AlHfIrRh [F-43m, cubic] was studied in r2SCAN meta-GGA, where its plasma frequency equals 4.58 eV, its rms Fermi velocity equals 4.34 ×10⁵ m/s, its resistivity times mean free path equals 11.3 ×10⁻¹⁶ Ω m² and its spin polarisation of current equals 20 %. Within r2SCAN meta-GGA, Sc5TiZn6 [Cmmm, orthorhombic] is found to have a plasma frequency of 3.20 eV, a rms Fermi velocity of 3.27 ×10⁵ m/s, a resistivity times mean free path of 17.4 ×10⁻¹⁶ Ω m², a lowest plasma frequency of 2.97 eV, a highest plasma frequency of 3.34 eV and a resistivity times mean free path along best axis of 15.8 ×10⁻¹⁶ Ω m². Ba2Pd3Sn4Zn [P-4m2, tetragonal] was studied in r2SCAN meta-GGA, where its plasma frequency equals 4.38 eV, its rms Fermi velocity equals 6.16 ×10⁵ m/s, its resistivity times mean free path equals 16.4 ×10⁻¹⁶ Ω m², its lowest plasma frequency equals 3.10 eV, its highest plasma frequency equals 4.90 eV and its resistivity times mean free path along best axis equals 13.2 ×10⁻¹⁶ Ω m². Ag2Mg3Zn4 [C2/m, monoclinic] was studied in r2SCAN meta-GGA, where its plasma frequency equals 6.09 eV, its rms Fermi velocity equals 10.4 ×10⁵ m/s, its resistivity times mean free path equals 14.8 ×10⁻¹⁶ Ω m², its lowest plasma frequency equals 4.42 eV, its highest plasma frequency equals 6.99 eV and its resistivity times mean free path along best axis equals 11.7 ×10⁻¹⁶ Ω m². Within r2SCAN meta-GGA, Y4Co2InGe4 [C2/m] is found to have a plasma frequency of 1.85 eV, a rms Fermi velocity of 2.92 ×10⁵ m/s, a resistivity times mean free path of 45.2 ×10⁻¹⁶ Ω m², a lowest plasma frequency of 1.02 eV, a highest plasma frequency of 2.55 eV and a resistivity times mean free path along best axis of 24.8 ×10⁻¹⁶ Ω m². Within r2SCAN meta-GGA, AgCaGe2Mg [I-4m2, tetragonal] is found to have a plasma frequency of 4.44 eV, a rms Fermi velocity of 9.02 ×10⁵ m/s, a resistivity times mean free path of 22.8 ×10⁻¹⁶ Ω m², a lowest plasma frequency of 3.94 eV, a highest plasma frequency of 4.66 eV and a resistivity times mean free path along best axis of 21.4 ×10⁻¹⁶ Ω m². Ba8PtO2 [C2/m] was studied in r2SCAN+rVV10, where its plasma frequency equals 1.46 eV, its rms Fermi velocity equals 2.58 ×10⁵ m/s, its resistivity times mean free path equals 64.1 ×10⁻¹⁶ Ω m², its lowest plasma frequency equals 1.25 eV, its highest plasma frequency equals 1.78 eV and its resistivity times mean free path along best axis equals 45.6 ×10⁻¹⁶ Ω m². Rh6Si4Zr [P-6m2, hexagonal] was studied in r2SCAN meta-GGA, where its plasma frequency equals 3.35 eV, its rms Fermi velocity equals 4.34 ×10⁵ m/s, its resistivity times mean free path equals 19.9 ×10⁻¹⁶ Ω m², its lowest plasma frequency equals 3.09 eV, its highest plasma frequency equals 3.83 eV and its resistivity times mean free path along best axis equals 16.7 ×10⁻¹⁶ Ω m². Pd3Ti2 [Cmcm, orthorhombic] was studied in r2SCAN meta-GGA, where its plasma frequency equals 2.97 eV, its rms Fermi velocity equals 2.80 ×10⁵ m/s, its resistivity times mean free path equals 17.3 ×10⁻¹⁶ Ω m², its lowest plasma frequency equals 2.65 eV, its highest plasma frequency equals 3.21 eV and its resistivity times mean free path along best axis equals 14.9 ×10⁻¹⁶ Ω m². Sc2PdAl6 [P-3m1] was studied in r2SCAN meta-GGA, where its plasma frequency equals 4.32 eV, its rms Fermi velocity equals 5.25 ×10⁵ m/s, its resistivity times mean free path equals 15.1 ×10⁻¹⁶ Ω m², its lowest plasma frequency equals 4.26 eV, its highest plasma frequency equals 4.34 eV and its resistivity times mean free path along best axis equals 13.5 ×10⁻¹⁶ Ω m². Within r2SCAN meta-GGA, Ca2AuZnN [P21/m] is found to have a plasma frequency of 3.38 eV, a rms Fermi velocity of 4.99 ×10⁵ m/s, a resistivity times mean free path of 23.9 ×10⁻¹⁶ Ω m², a lowest plasma frequency of 1.65 eV, a highest plasma frequency of 5.01 eV and a resistivity times mean free path along best axis of 12.5 ×10⁻¹⁶ Ω m². Within r2SCAN meta-GGA, AuScZn11 [C2/m, monoclinic] is found to have a plasma frequency of 5.56 eV, a rms Fermi velocity of 8.37 ×10⁵ m/s, a resistivity times mean free path of 14.1 ×10⁻¹⁶ Ω m², a lowest plasma frequency of 4.98 eV, a highest plasma frequency of 6.41 eV and a resistivity times mean free path along best axis of 11.3 ×10⁻¹⁶ Ω m². Within r2SCAN meta-GGA, ordered Zr2Sn0.5Si0.5C [P-6m2, hexagonal] is found to have a plasma frequency of 3.95 eV, a rms Fermi velocity of 5.61 ×10⁵ m/s, a resistivity times mean free path of 19.1 ×10⁻¹⁶ Ω m², a lowest plasma frequency of 2.16 eV, a highest plasma frequency of 4.59 eV and a resistivity times mean free path along best axis of 14.7 ×10⁻¹⁶ Ω m². Al4IrLaRh2 [R-3m, rhombohedral] was studied in r2SCAN meta-GGA, where its plasma frequency equals 4.02 eV, its rms Fermi velocity equals 5.59 ×10⁵ m/s, its resistivity times mean free path equals 18.6 ×10⁻¹⁶ Ω m², its lowest plasma frequency equals 1.97 eV, its highest plasma frequency equals 4.73 eV and its resistivity times mean free path along best axis equals 13.7 ×10⁻¹⁶ Ω m². Ba3LaSb2O9 [P-3m1] was studied in r2SCAN meta-GGA, where its plasma frequency equals 2.09 eV, its rms Fermi velocity equals 5.33 ×10⁵ m/s, its resistivity times mean free path equals 63.4 ×10⁻¹⁶ Ω m², its lowest plasma frequency equals 0.60 eV, its highest plasma frequency equals 2.52 eV and its resistivity times mean free path along best axis equals 43.9 ×10⁻¹⁶ Ω m². Within r2SCAN meta-GGA, Pt3Sr2Zn6 [P-62m, hexagonal] is found to have a plasma frequency of 5.02 eV, a rms Fermi velocity of 7.81 ×10⁵ m/s, a resistivity times mean free path of 16.0 ×10⁻¹⁶ Ω m², a lowest plasma frequency of 4.77 eV, a highest plasma frequency of 5.13 eV and a resistivity times mean free path along best axis of 15.8 ×10⁻¹⁶ Ω m².